First-principles data

Calculations on GaNb₅Sn₂ in I4/mcm with r2SCAN yield a reflectance (λ = 450 nm) of 49 %, a reflectance (λ = 550 nm) of 53 %, a reflectance (λ = 633 nm) of 54 % and a reflectance (λ = 650 nm) of 54 %.
Calculations on Nb₂Ni₂Pd in P4/mbm with r2SCAN yield a reflectance (λ = 450 nm) of 60 %, a reflectance (λ = 550 nm) of 55 %, a reflectance (λ = 633 nm) of 50 % and a reflectance (λ = 650 nm) of 51 %.
Calculations on Ag₄PdZn₁₅ in P4/mmm with r2SCAN yield a reflectance (λ = 450 nm) of 74 %, a reflectance (λ = 550 nm) of 76 %, a reflectance (λ = 633 nm) of 78 % and a reflectance (λ = 650 nm) of 78 %.
With r2SCAN, we obtain for CrRu₃ in P6₃/mmc a reflectance (λ = 450 nm) of 69 %, a reflectance (λ = 550 nm) of 68 %, a reflectance (λ = 633 nm) of 66 % and a reflectance (λ = 650 nm) of 65 %.
Calculations on Ti2Ni3CuAl2 in P3m1 with r2SCAN yield a reflectance (λ = 450 nm) of 53 %, a reflectance (λ = 550 nm) of 55 %, a reflectance (λ = 633 nm) of 56 % and a reflectance (λ = 650 nm) of 55 %.
Calculations on Hf3CN2 in P-3m1 with r2SCAN yield a reflectance (λ = 450 nm) of 16 %, a reflectance (λ = 550 nm) of 68 %, a reflectance (λ = 633 nm) of 88 % and a reflectance (λ = 650 nm) of 90 %.
Calculations on CaRhIn5 in P4/mmm with r2SCAN yield a reflectance (λ = 450 nm) of 63 %, a reflectance (λ = 550 nm) of 66 %, a reflectance (λ = 633 nm) of 67 % and a reflectance (λ = 650 nm) of 67 %.
With r2SCAN, we obtain for Ag₄Au₃Ge in Immm a reflectance (λ = 450 nm) of 55 %, a reflectance (λ = 550 nm) of 72 %, a reflectance (λ = 633 nm) of 76 % and a reflectance (λ = 650 nm) of 76 %.